First-principles data

Formula  Space group  Functional  Result
Pb2AcInTe4  I-4m2  r2SCAN+rVV10  DOS(E_F) (with SOC) 0.05 per eV per atom
IrLa₅Sb₂  Pnma  r2SCAN+rVV10  DOS(E_F) (with SOC) 0.71 per eV per atom
Cr₇W  R3̄m  r2SCAN  DOS(E_F) (with SOC) 0.13 per eV per atom; cohesive energy including spin-orbit coupling 3.92 eV atom⁻¹
Ca4HgSn2  R-3m  r2SCAN  DOS(E_F) (with SOC) 0.03 per eV per atom
AuPt₂Ir  R3̄m  r2SCAN  DOS(E_F) (with SOC) 0.93 per eV per atom
AuAg₄Ba₇  Cm  r2SCAN  DOS(E_F) (with SOC) 0.71 per eV per atom
ZrHfB₄  Immm  r2SCAN  DOS(E_F) (with SOC) 0.09 per eV per atom; cohesive energy including spin-orbit coupling 7.13 eV atom⁻¹
Sn₂In₂Au₅  C2/m  r2SCAN  DOS(E_F) (with SOC) 0.32 per eV per atom